Calculated properties

[r2SCAN] MgPtGe (F-43m): density = 8.81 g/cm3, energy relative to competing phases = 31 meV/atom, cohesive energy (E_coh) = 4.37 eV/atom, DOS at the Fermi level = 0.43 per eV per atom
[r2SCAN] Nd3Pd3Bi4 (R3): density = 9.62 g/cm3, energy relative to competing phases = 48 meV/atom, DOS at the Fermi level = 0.04 per eV per atom
[PBEsol] (100)-oriented Ti2SiGe3 surface (C2), 8.6 Å film: surface energy σ = 1.65 J/m²
[r2SCAN] BaPdAl (P63/mmc): average volume per atom = 28.1 Å^3/atom
[r2SCAN] MnHf3N3 (P4/mmm): maximum local moment m_max = 2.13 μB, μ_0M = 0.26 T, absolute value of the spin polarization at E_F = 24 %, ferromagnetic stabilization energy relative to the lowest competing magnetic order = 60 meV per magnetic atom
[PBEsol+DMFT at 600 K, paramagnetic] FeB3O6 (P63/m), double counting: following, kelvin: 600: E_g (DMFT, paramagnetic) = 4.2 eV, maximum persistent local moment μ_loc (one Cartesian component, paramagnetic DMFT) = 4.7 μB, maximum root-mean-square z component of the instantaneous local moment in DMFT = 4.75 μB
[r²SCAN+D3(BJ)] Mo2S3Se (Pm), free-standing 2D crystal, 4 layers: energy of cleavage = 0.49 J/m²
[r2SCAN] NbVAs (P-62m): electron group velocity at the Fermi surface = 2.17 10⁵ m/s
[PET-OMAD-S (machine-learned potential)] SiSn (Imm2): Debye temperature from elastic wave velocities = 255.8 K
[r²SCAN+rVV10 fit to orders, Monte Carlo] Co2PtS3 (P-4m2): antiferromagnetic ordering temperature T_N by total-energy mapping = 432 K
[r²SCAN+rVV10] α-elemental tin, at 0.5 GPa: electronic DOS in a window of about ±0.2 eV centered on the Fermi energy = 0.025 states/eV per atom
[r2SCAN] Na2Re3O9 (P-3m1): average volume per atom = 11.8 Å^3/atom
[r²SCAN+rVV10] Nb2NS2 (P-3m1): hyperbolic bandwidth = 0.35 eV, C* = 3, CIE 1976 lightness (L*) = 69, redness (a*) = 3, b* = -1, smallest principal value of ħω_p = 0.89 eV
[MACE-MPA-0 (machine-learned potential)] Ti2Cd (I4/mmm), +0.8% biaxial strain in the (001) plane: lowest zone-center optical phonon frequency (negative if imaginary) = 108.0 cm-1
[r2SCAN] AuVO4 (C2/c): density = 6.93 g/cm3, energy relative to competing phases = 1 meV/atom, cohesive energy (E_coh) = 4.74 eV/atom
[PBE] yttrium nickel borocarbide (I4/mmm): average volume per atom = 10.9 Å^3/atom